Computed values

With r2SCAN, we obtain for Bi₂CaO₆Sn [R3] a lowest optical phonon at the zone centre (negative if imaginary) of 73.61 cm⁻¹, a mean electronic relative permittivity of 5.033, a long-wavelength refractive index (mean over directions) of 2.243 and a birefringence (extraordinary less ordinary index) of -0.060.

Calculations on Hf4Ga3 [P6/mmm] with r2SCAN yield a unscreened plasma energy of free electrons of 3.88 eV, a least unscreened plasma energy over polarisations of 2.98 eV, a lowest plasmon of 16.40 eV, a sunlight absorbed by an opaque piece of 42 %, a daylight through a 10 nm film of 18 % and a width of hyperbolic range of 0.00 eV.

Calculations on La₄RuZn₂ [C2/m] with r2SCAN yield a resistivity times mean free path along worst axis of 19.8 ×10⁻¹⁶ Ω m².

With r2SCAN, we obtain for RhCu2Sn4 [R-3m] a width of hyperbolic range of 0.00 eV and a mean interband ε2 from 800 to 2500 nm of 32.